Compound & Space group & Functional & Remark & Result \\
\hline
OsRuFe2P4 & Pm & HSEsol & another spin order may be lower & magnetic moment 1.27 μB per formula unit \\
marcasite-type CoN2 & - & GGA-PBEsol & - & total magnetic moment 0.5 μB per formula unit \\
LiFeAs & P4/nmm & AM05 & other calculations of this phase find no net moment & magnetic moment 1.17 μB per formula unit \\
Ba9Cr8Si4O30 & R32 & r2SCAN+U & - & total magnetic moment per formula unit 0.00 μB \\
NbRh4In3 & I4/mmm & r²SCAN & - & magnetic moment per formula unit 0.00 μB \\
Co2NiPd & P4/nmm & GGA-PBEsol & - & total spin moment per formula unit 4.41 μB \\
Rh2O3(II)-type In2O3 & - & r²SCAN & - & net magnetic moment 0.00 μB/formula unit \\
Mg4Si & Pmmm & r²SCAN & - & total magnetic moment 0.00 μB per formula unit \\
Sr2ZnGaN & P21/m & r²SCAN & - & total spin moment 0.00 μB per formula unit \\
La3HgO & Pm-3m & r2SCAN+rVV10 & - & net moment per formula unit 0.00 μB \\
Ba2ThF8 & I4/mmm & r²SCAN & - & total magnetic moment 0.00 μB/formula unit \\
Sc6TeSe5 & C2/m & r²SCAN & - & net magnetic moment per formula unit 0.00 μB \\
Ca2GeV2O8 & C2/m & r2SCAN+U & the magnetic order is undecided & total magnetic moment 2.00 μB per formula unit \\
CuCdVF6 & P-31c & r²SCAN & another spin order may be lower & magnetic moment 2.00 μB/formula unit \\
zircon-type YbPO4 & - & r2SCAN+rVV10 & in its own antiferromagnetic order & total spin moment 0.00 μB per formula unit \\
KTcO3 & Pm-3m & r²SCAN & - & net moment per formula unit 0.00 μB \\
CdI2-type CoBr2 & - & rVV10 & in its own antiferromagnetic order & magnetic moment per formula unit 0.00 μB \\
CdCoOS & P4/nmm & GGA-PBEsol & another spin order may be lower & net moment per formula unit 0.86 μB \\
MnAlSi & F222 & r2SCAN+rVV10 & - & total magnetic moment per formula unit 0.00 μB \\
BaSrLuH7 & C2/c & r²SCAN & - & net moment 0.00 μB/formula unit \\
perovskite SrVO3 & - & vdW-DF2 & - & net moment per formula unit 0.81 μB \\
Ti2WC3 & C2/m & r²SCAN & - & magnetic moment 0.00 μB/formula unit \\
CoPd & R-3m & LDA & - & magnetic moment per formula unit 2.17 μB \\
LuPtHg & P63/mmc & r²SCAN & - & net magnetic moment per formula unit 0.00 μB \\
Ho2Ir2Be & C2/c & r²SCAN & 4f moments left out & total magnetic moment per formula unit 0.00 μB \\
AuFeClBr3 & P1 & BLYP & - & net magnetic moment 0.00 μB/formula unit \\
CoPtNi2Al4 & I4/mmm & GGA-PBEsol & another spin order may be lower & total magnetic moment per formula unit 0.86 μB \\
Lu2Cu9Cr3As7 & Pm & GGA-PBE & another spin order may be lower & net magnetic moment per formula unit 3.30 μB \\
VClF2 & P42/mnm & r²SCAN & - & net moment 2.0 μB per formula unit \\
Mn2CrSbO6 & P21/c & r2SCAN+U & - & magnetic moment 0.00 μB/formula unit \\
KCeCu2P2 & P-3m1 & r²SCAN & - & magnetic moment 1.00 μB/formula unit \\
Sr12Ge3SiO8 & I23 & r²SCAN & - & total magnetic moment per formula unit 0.00 μB \\